Computed values

Calculations on RbHgBrCl₂ (Cmcm) with r2SCAN+rVV10 yield an average Bader volume of Rb of 26.6 Å³, an average Bader volume of Hg of 22.1 Å³, an average Bader volume of Br of 36.0 Å³ and an average Bader volume of Cl of 33.2 Å³.

With r2SCAN+rVV10, we obtain for BaAuCmSe₃ (Cmcm) an average Bader volume of Ba of 26.6 Å³, an average Bader volume of Au of 23.5 Å³, a ⟨V_Bader⟩(Cm) of 19.9 Å³ and an average Bader volume of Se of 30.7 Å³.

With r2SCAN, we obtain for Mn₄Co₂GeSi (P4̄m2) an average Bader volume of Mn of 10.8 Å³, an average Bader volume of Co of 12.1 Å³, an average Bader volume of Ge of 15.0 Å³ and an average Bader volume of Si of 13.7 Å³.

With r2SCAN, we obtain for TiV₂Ni (P4mm) an average Bader volume of Ti of 10.9 Å³, an average Bader volume of V of 13.2 Å³ and an average Bader volume of Ni of 16.4 Å³.

Calculations on KSn₂VF₈ (P1̄) with r2SCAN+U+rVV10 yield an average Bader volume of K of 18.9 Å³, an average Bader volume of Sn of 21.4 Å³, an average Bader volume of V of 7.9 Å³ and an average Bader volume of F of 14.4 Å³.

Calculations on Sr₄GeP₄ (P4̄3n) with r2SCAN+rVV10 yield an average Bader volume of Sr of 20.1 Å³, an average Bader volume of Ge of 15.0 Å³ and an average Bader volume of P of 37.0 Å³.

With r2SCAN, we obtain for Sc3Pd2Au2 (C2/m) an average Bader volume of Sc of 10.9 Å³, an average Bader volume of Pd of 21.7 Å³ and an average Bader volume of Au of 25.2 Å³.

With r2SCAN, we obtain for ErScO₂Se (P2₁/m) an average Bader volume of Er of 13.6 Å³, an average Bader volume of Sc of 9.7 Å³, an average Bader volume of O of 12.9 Å³ and an average Bader volume of Se of 34.8 Å³.

Calculations on C₁₈H₁₁ClN₃O₄Re (P1̄) with r2SCAN+rVV10 yield an average Bader volume of Re of 13.8 Å³, an average Bader volume of C of 10.1 Å³, an average Bader volume of O of 18.6 Å³, an average Bader volume of N of 13.5 Å³, an average Bader volume of H of 5.7 Å³ and an average Bader volume of Cl of 29.9 Å³.

Calculations on PdCu₂Zn₃ (P4/mmm) with r2SCAN yield an average Bader volume of Pd of 16.6 Å³, an average Bader volume of Cu of 12.8 Å³ and an average Bader volume of Zn of 11.9 Å³.

Calculations on Y₂Rh₄Cu₂B (I4/mmm) with r2SCAN yield an average Bader volume of Y of 13.0 Å³, an average Bader volume of Rh of 18.4 Å³, an average Bader volume of Cu of 13.3 Å³ and an average Bader volume of B of 7.1 Å³.

With r2SCAN, we obtain for BaCoIrP₂ (I4̄m2) an average Bader volume of Ba of 25.0 Å³, an average Bader volume of Co of 11.6 Å³, an average Bader volume of Ir of 19.1 Å³ and an average Bader volume of P of 19.2 Å³.

Calculations on LaCoNiGe2 (I-4m2) with r2SCAN yield an average Bader volume of La of 20.9 Å³, an average Bader volume of Co of 14.0 Å³, an average Bader volume of Ni of 14.3 Å³ and an average Bader volume of Ge of 18.9 Å³.

Calculations on SrY2O4 (Pnma) with r2SCAN yield an average Bader volume of Sr of 16.4 Å³, an average Bader volume of Y of 12.4 Å³ and an average Bader volume of O of 15.3 Å³.

With r2SCAN, we obtain for CrMn₂Zn (Fm3̄m) an average Bader volume of Cr of 14.2 Å³, an average Bader volume of Mn of 13.8 Å³ and an average Bader volume of Zn of 15.0 Å³.

With r2SCAN, we obtain for Y2Pd3Zn (P63/mmc) an average Bader volume of Y of 15.8 Å³, an average Bader volume of Pd of 21.6 Å³ and an average Bader volume of Zn of 15.1 Å³.

With r2SCAN, we obtain for Zr₃Pd₂PtGa₃ (P6̄) an average Bader volume of Zr of 13.9 Å³, an average Bader volume of Pd of 20.9 Å³, an average Bader volume of Pt of 24.2 Å³ and an average Bader volume of Ga of 16.4 Å³.

With r2SCAN, we obtain for Sr₆Pd₂Au (P3̄1m) an average Bader volume of Sr of 30.3 Å³, an average Bader volume of Pd of 52.2 Å³ and an average Bader volume of Au of 69.2 Å³.

Calculations on BaPt₄B (P6/mmm) with r2SCAN yield an average Bader volume of Ba of 21.7 Å³, an average Bader volume of Pt of 19.0 Å³ and an average Bader volume of B of 6.4 Å³.

With r2SCAN, we obtain for Ca₃ScSe₄ (Cmmm) an average Bader volume of Ca of 13.6 Å³, an average Bader volume of Sc of 12.3 Å³ and an average Bader volume of Se of 35.4 Å³.

Calculations on Li2TeO3 (P-1) with r2SCAN+rVV10 yield an average Bader volume of Li of 3.0 Å³, an average Bader volume of Te of 20.2 Å³ and an average Bader volume of O of 17.6 Å³.

Calculations on Mg₅Sn₂ (Cmcm) with r2SCAN yield an average Bader volume of Mg of 11.0 Å³ and an average Bader volume of Sn of 55.6 Å³.

With r2SCAN, we obtain for MnPd₇Sb₂ (I4/mmm) an average Bader volume of Mn of 11.2 Å³, an average Bader volume of Pd of 17.9 Å³ and an average Bader volume of Sb of 19.0 Å³.

With r2SCAN, we obtain for Ce₂Fe₁₇H₃ (R3̄m) an average Bader volume of Ce of 18.9 Å³, an average Bader volume of Fe of 12.8 Å³ and an average Bader volume of H of 4.6 Å³.

Calculations on CrFe₂Pt₉ (P4/mmm) with r2SCAN yield an average Bader volume of Cr of 9.6 Å³, an average Bader volume of Fe of 9.5 Å³ and an average Bader volume of Pt of 16.5 Å³.

With r2SCAN, we obtain for TlGeClF₆ (P1) an average Bader volume of Tl of 16.4 Å³, an average Bader volume of Ge of 5.5 Å³, an average Bader volume of Cl of 26.5 Å³ and an average Bader volume of F of 13.9 Å³.

With r2SCAN, we obtain for Au₅In₂ (C2/m) an average Bader volume of Au of 20.5 Å³ and an average Bader volume of In of 17.1 Å³.

With r2SCAN+U, we obtain for Tl₃Cu₂PdF₉ (C2) an average Bader volume of Tl of 25.0 Å³, an average Bader volume of Cu of 8.9 Å³, an average Bader volume of Pd of 14.0 Å³ and an average Bader volume of F of 12.6 Å³.

With r2SCAN+rVV10, we obtain for Y2Fe (I4/mmm) an average Bader volume of Y of 22.6 Å³ and an average Bader volume of Fe of 30.1 Å³.

With r2SCAN, we obtain for TiW (Pmmn) an average Bader volume of Ti of 12.2 Å³ and an average Bader volume of W of 20.3 Å³.

With r2SCAN, we obtain for Ce₂TaIr₄Si₃ (P4̄m2) an average Bader volume of Ce of 18.7 Å³, an average Bader volume of Ta of 14.1 Å³, an average Bader volume of Ir of 22.5 Å³ and an average Bader volume of Si of 11.9 Å³.

Calculations on Mg6IrBi2 (P-62m) with r2SCAN yield an average Bader volume of Mg of 7.7 Å³, an average Bader volume of Ir of 54.2 Å³ and an average Bader volume of Bi of 52.6 Å³.